Simulation summary

Formula	Symmetry	Functional	Unit-cell volume [Å³]	Number of atoms in the cell	Volume per atom [Å³]
siliceous ferrierite (SiO$_{2}$)	Immm, orthorhombic	r2SCAN	2029	108	18.79